Formula & Space group & Functional & Result \\
\hline
Sr$_{2}$TeSe$_{5}$ & Cmm2, #35 & r2SCAN & unit-cell volume (16 atoms) 434.9 Å³; volume per atom 27.18 Å³ \\
C$_{2}$H$_{3}$CuN$_{4}$ & P2$_{1}$/c, #14 & r2SCAN+rVV10 & unit-cell volume 361.6 Å³; number of atoms in the cell 40; volume per atom 9.040 Å³ \\